Computed values

BaZn2Si2O7 (space group Cmcm), neutral Ba vacancy, Ba-rich / DFT (r2SCAN) / unrelaxed formation energy E_f 11.59 eV / variation of the total magnetic moment 2 μB
D019 Mn3Ge, neutral missing germanium atom, Ge-rich / DFT (r2SCAN) (remark: ends as Mn on Ge's site beside a vacancy of Mn) / unrelaxed formation energy E_f 2.50 eV / variation of the total magnetic moment 2.4 μB
AlB2-type ScB2, neutral missing boron atom, B-rich / DFT (r2SCAN) / unrelaxed formation energy E_f 4.11 eV / variation of the total magnetic moment 0.0 μB
Hf12ZrN7 (space group R-3), neutral Zr vacancy, Zr-rich / DFT (r2SCAN) / unrelaxed formation energy E_f 4.69 eV / variation of the total magnetic moment 0.0 μB
trigonal Co2AlSi2 (space group P-3m1, No. 164), neutral missing cobalt atom, Co-rich / DFT (r2SCAN) / unrelaxed formation energy E_f 1.44 eV / variation of the total magnetic moment 0.0 μB
monoclinic NaGeTaO5 (space group C2/c, No. 15), neutral missing tantalum atom, Ta-rich / DFT (r2SCAN) / unrelaxed formation energy E_f 20.67 eV / variation of the total magnetic moment 1 μB
Heusler ScPd2Sn (space group Fm-3m, No. 225), neutral missing palladium atom, Pd-rich / DFT (r2SCAN) / unrelaxed formation energy E_f 1.12 eV / variation of the total magnetic moment 0.0 μB
β-BaP2O6, neutral missing oxygen atom, 4a site (0.13, 0.64, 0.12), O-rich conditions / DFT (r2SCAN) / unrelaxed formation energy E_f 5.49 eV / variation of the total magnetic moment 0.0 μB
Ag2Al2SeS3 (space group C2), neutral Se vacancy, Se-rich / DFT (r2SCAN) / unrelaxed formation energy E_f 4.40 eV / variation of the total magnetic moment 0.0 μB
hexagonal BaAg2 (space group P6/mmm, No. 191), neutral missing silver atom, Ag-rich / DFT (r2SCAN) / unrelaxed formation energy E_f 0.66 eV / variation of the total magnetic moment 0.0 μB
rhombohedral TlBiTe2 (space group R-3m, No. 166), neutral missing thallium atom, Tl-rich / r²SCAN+rVV10 / unrelaxed formation energy E_f 1.12 eV